{"compound": "ordered CsGe₀.₅Si₀.₅", "space_group": "C2/c", "method": "r²SCAN", "mean atomic volume [A^3/atom]": 40.3}
{"compound": "TiGeO₃", "space_group": "R-3", "method": "r2SCAN+U+rVV10", "mean atomic volume [A^3/atom]": 13.8}
{"compound": "Ca₂RhN₂", "space_group": "I4/mmm", "method": "r²SCAN", "mean atomic volume [A^3/atom]": 15.8}
{"compound": "HfPtSe₄", "space_group": "P1", "method": "MACE-MPA-0+D3(BJ) (machine-learned potential)", "mean atomic volume [A^3/atom]": 22.9}
{"compound": "Cd₃HgZn₃Te₇", "space_group": "R3m", "method": "PET-MAD-S 1.6 (machine-learned potential)", "mean atomic volume [A^3/atom]": 32.3}
{"compound": "Sc₅Bi₂As₂", "space_group": "Cmce", "method": "r²SCAN", "mean atomic volume [A^3/atom]": 22.8}
{"compound": "LaIrPdGa₂", "space_group": "P4/nmm", "method": "r²SCAN", "mean atomic volume [A^3/atom]": 19.3}
{"compound": "Ti₆Al₂N", "space_group": "P-3m1", "method": "r²SCAN", "mean atomic volume [A^3/atom]": 15.1}
{"compound": "Y2Ge", "space_group": "P-62m", "method": "r²SCAN", "mean atomic volume [A^3/atom]": 25.9}
{"compound": "Hf₂WC₃", "space_group": "P6₃/mmc", "method": "r²SCAN", "mean atomic volume [A^3/atom]": 11.6}
{"compound": "Sc₃N₂S", "space_group": "P6₃/mmc", "method": "r²SCAN", "mean atomic volume [A^3/atom]": 13.3}
{"compound": "CuGeBi", "space_group": "P3m1", "method": "r²SCAN", "mean atomic volume [A^3/atom]": 22.1}